{"formula": "Zn2FeCr3O8", "sg": "R-3m, No. 166", "xc": "r2SCAN+U", "phonon entropy at 50 K [J/(mol K)]": 8, "phonon entropy at 100 K [J/(mol K)]": 41, "phonon entropy at 200 K [J/(mol K)]": 133, "phonon entropy at 298 K [J/(mol K)]": 224, "phonon entropy at 600 K [J/(mol K)]": 430, "phonon entropy at 1000 K [J/(mol K)]": 599}
{"formula": "Ba2NbN3", "sg": "C2/c, No. 15", "xc": "r²SCAN", "isochoric heat capacity CV at T = 50 K [J/(mol K)]": 39.0, "isochoric heat capacity CV at T = 100 K [J/(mol K)]": 73.2, "isochoric heat capacity CV at T = 200 K [J/(mol K)]": 107.4, "isochoric heat capacity CV at T = 298 K [J/(mol K)]": 123.6, "isochoric heat capacity CV at T = 600 K [J/(mol K)]": 141.0, "isochoric heat capacity CV at T = 1000 K [J/(mol K)]": 146.4}
{"formula": "Mg2CuGaSe4", "sg": "I-42m, No. 121", "xc": "r²SCAN", "minimum optical phonon frequency ω_min at the Γ point (imaginary modes negative) [1/cm]": 66.97, "average linear thermal expansion coefficient at room temperature [ppm/K]": 7.173, "Grüneisen γ(300 K)": 0.778, "constant-pressure heat capacity (Cp) at room temperature [J/(mol K)]": 186.96, "298.15 K entropy [J/(mol K)]": 276.64}
{"formula": "VZrPt2S8", "sg": "P3m1, No. 156", "case": "pressurized to 1.5 GPa", "xc": "PBEsol+DMFT", "Sommerfeld coefficient [mJ/(mol K²)]": 44.59}
{"formula": "Sc5Ga2Ge2", "sg": "Cmce", "xc": "r²SCAN", "ΔE_hull [meV atom⁻¹]": 43, "E_coh per atom [eV/atom]": 4.51, "total density of states (TDOS) at EF [per eV per atom]": 0.45, "γ_band [mJ/(mol K²)]": 9.54, "density [g cm⁻³]": 4.64}
{"formula": "CeCu3Mn4O12", "sg": "Im-3, No. 204", "xc": "r2SCAN+U", "ΔE_hull [meV atom⁻¹]": 0.0, "total density of states (TDOS) at EF [per eV per atom]": 0.21, "γ_band [mJ/(mol K²)]": 9.8, "density [g cm⁻³]": 6.28}
{"formula": "TiTaMnPt", "sg": "F-43m, No. 216", "xc": "PBEsol+DMFT", "Sommerfeld coefficient [mJ/(mol K²)]": 15.432}
{"formula": "Bi2WO4(TeO3)2", "sg": "C2/c, No. 15", "xc": "r2SCAN+rVV10", "phonon entropy at 50 K [J/(mol K)]": 39, "phonon entropy at 100 K [J/(mol K)]": 112, "phonon entropy at 200 K [J/(mol K)]": 249, "phonon entropy at 298 K [J/(mol K)]": 356, "phonon entropy at 600 K [J/(mol K)]": 584, "phonon entropy at 1000 K [J/(mol K)]": 766}
{"formula": "NbCu3", "sg": "Pm-3m, No. 221", "case": "in the NbRu3 lattice", "xc": "PBEsol+DMFT", "Sommerfeld coefficient [mJ/(mol K²)]": 28.616}
{"formula": "Zr2Co3Si", "sg": "P63/mmc, No. 194", "xc": "r²SCAN", "ΔE_hull [meV atom⁻¹]": 48, "E_coh per atom [eV/atom]": 5.52, "total density of states (TDOS) at EF [per eV per atom]": 0.75, "γ_band [mJ/(mol K²)]": 10.62, "density [g cm⁻³]": 7.87}
{"formula": "Pd9PtCu2", "sg": "P4/mmm", "xc": "r²SCAN", "ΔE_hull [meV atom⁻¹]": 13, "E_coh per atom [eV/atom]": 4.24, "total density of states (TDOS) at EF [per eV per atom]": 1.33, "γ_band [mJ/(mol K²)]": 37.4, "density [g cm⁻³]": 12.27, "energy of formation including the spin-orbit interaction [eV/atom]": -0.043}
{"formula": "EuThTe6", "sg": "Amm2, No. 38", "xc": "r2SCAN+rVV10", "ΔE_hull [meV atom⁻¹]": 0.0, "E_coh per atom [eV/atom]": 4.06, "total density of states (TDOS) at EF [per eV per atom]": 0.56, "γ_band [mJ/(mol K²)]": 10.56, "density [g cm⁻³]": 7.57, "energy of formation including the spin-orbit interaction [eV/atom]": -1.086}
{"formula": "4H-niobium diselenide (NbSe2)", "xc": "PBEsol+DMFT", "Sommerfeld coefficient [mJ/(mol K²)]": 7.884, "experimental value": "NbSe2 (2H, P63/mmc): Sommerfeld coefficient 18.51 mJ/(mol K²)"}
{"formula": "Ta4Mn3Co", "sg": "Pmmm", "xc": "r²SCAN", "ΔE_hull [meV atom⁻¹]": 19, "E_coh per atom [eV/atom]": 5.92, "total density of states (TDOS) at EF [per eV per atom]": 0.29, "γ_band [mJ/(mol K²)]": 5.44, "density [g cm⁻³]": 13.84, "energy of formation including the spin-orbit interaction [eV/atom]": -0.155}
{"formula": "Zr3O", "sg": "R32, No. 155", "xc": "r²SCAN", "phonon entropy at 50 K [J/(mol K)]": 6.8, "phonon entropy at 100 K [J/(mol K)]": 30.4, "phonon entropy at 200 K [J/(mol K)]": 75.2, "phonon entropy at 298 K [J/(mol K)]": 108.8, "phonon entropy at 600 K [J/(mol K)]": 174.0, "phonon entropy at 1000 K [J/(mol K)]": 224.0}
{"formula": "Ca0.68Ti0.2La0.12 metallic glass", "xc": "r²SCAN", "remark": "a learned potential made the glass; the alloy has partly unmixed; some cells are partly ordered", "vibrational contribution to the entropy at room temperature [k_B per atom]": 5.11, "zero-point energy [meV atom⁻¹]": 22.3}